Computed values

crystal	space group	method	remark	result	observed
orthorhombic TaNb₂Ag₆In₃	Cmmm	r2SCAN	-	crystal density 10.15 g/cc; average nearest-neighbor distance ⟨d_NN⟩ 2.920 Å; lattice parameter a 4.158 Å; length of lattice vector b 12.33 Å; unit-cell edge length c 8.672 Å; mean distance between the silver site and the 12 closest atoms 2.971 Å	-
Zr3FeN	Cmcm	r2SCAN	-	crystal density 6.96 g/cc	-
melt-quenched amorphous Ni₀.₆₆Hf₀.₂₈Si₀.₀₆	-	r2SCAN	a learned potential made the glass	mass per unit volume 11.186 g/cc; energy of formation -0.413 eV atom⁻¹	-
V3Mo3Ge2	R32	r2SCAN	-	crystal density 8.64 g/cc; energy relative to the most stable decomposition products -55 meV/atom; cohesion energy 5.19 eV atom⁻¹; Fermi-level density of states 0.39 per eV per atom	-
NaAuHfO3	C2/m	r2SCAN	-	crystal density 8.51 g/cc; energy relative to the most stable decomposition products 86 meV/atom; cohesion energy 5.56 eV atom⁻¹	-
velikite (Cu₂HgSnS₄)	-	r2SCAN	-	crystal density 5.59 g/cc; energy relative to the most stable decomposition products 6 meV/atom; cohesion energy 3.30 eV atom⁻¹; Fermi-level density of states 0.00 per eV per atom	density 5.646 g/cm³ (stannite, 300 K, X-ray)
hexagonal CaAgP	P6₃/mmc	r2SCAN	-	crystal density 4.753 g/cc; average nearest-neighbor distance ⟨d_NN⟩ 2.716 Å; lattice parameter a 4.323 Å; unit-cell edge length c 7.724 Å; mean distance between the silver site and the 3 closest atoms 2.496 Å	-
monoclinic PtV₃O₉	C2/c	r2SCAN	-	crystal density 4.17 g/cc	-